Hf1 P1 Rh1 in Pnma
functional: HSE06
unit cell volume: 178.2 Å³
number of atoms in the cell: 12

Lu7AgGe4O20 in P-1
functional: r²SCAN
unit-cell volume (Z = 2): 854.4 Å³
volume per atom: 13.35 Å³